At the PBEsol level, BiInO₂ (P6₃/mmc, No. 194) shows a formation energy of -1.26 eV atom⁻¹.
According to r²SCAN+U+rVV10, VO(OH)₂ (C2/c, No. 15) has a ρ of 3.35 g/cm^3 and an energy relative to competing phases of -3 meV atom⁻¹. When it is measured, the density is 3.24 g/cm³ (duttonite).
At the r²SCAN+rVV10 level, Ca₅As₈ (C2/m, No. 12) shows a band gap pressure coefficient of -44.6 meV/GPa, a computed band gap volume deformation potential of 2.25 eV, a computed slope of the minimum direct gap vs. ln(V/V0) of 1.28 eV and a bulk modulus of 50.4 GPa.
According to r2SCAN, V₄Os (R3̄m, No. 166) has a ρ of 9.88 g/cm^3, an energy relative to competing phases of -15 meV atom⁻¹, a crystal binding energy relative to isolated atoms of 5.72 eV atom⁻¹ and a density of states at the Fermi level of 0.61 per eV per atom.